DFT-PBEsol run on Nb₃Al₃C₅ (#194) finished: volume of the conventional unit cell = 243.4 Å³, number of formula units Z = 2
r2SCAN+rVV10 run on Cs₂Ag₃I₇ (#6) finished: unit cell volume = 961.2 Å³, number of atoms in the cell = 24
DFT-r2SCAN run on Y₃Pd₂Cu₄ (#12) finished: conventional cell volume (Z = 2) = 339.1 Å³
PET-OMat-S (machine-learned potential) run on RuPd₃Ir₂Si₃ (#8) finished: unit-cell volume = 516.8 Å³, number of atoms in the cell = 36
BEEF-vdW run on uranium tetraboride (UB₄) (#127) finished: cell volume V (Z = 4) = 198.4 Å³
DFT-r2SCAN run on Sc₂PdRh (#123) finished: volume of the conventional unit cell = 68.82 Å³, number of atoms in the cell = 4
DFT (LDA) run on Hf₂InO (#160) finished: unit cell volume (hexagonal axes) = 191.2 Å³, number of formula units Z = 3
r2SCAN+D3(BJ) run on rock-salt InP (Fm-3m) finished: cell volume = 162.5 Å³, number of formula units Z = 4
PBE+U run on Na₂YMnF₇ (#74) finished: conventional cell volume = 686.4 Å³, number of atoms in the cell = 44
DFT-PBEsol run on MgPb₃Ga₄O₁₀ (#1) finished: cell volume V = 262.9 Å³, number of atoms in the cell = 18
PET-MAD-S 1.6 (machine-learned potential) run on palladium monoselenide (PdSe) (#194) finished: unit cell volume (Z = 2) = 74.15 Å³, volume per atom = 18.54 Å³
MACE-MPA-0 (machine-learned potential) run on Zn₂SSe (#160) finished: unit cell volume (hexagonal axes) = 263.4 Å³, number of formula units Z = 3, volume per atom = 21.95 Å³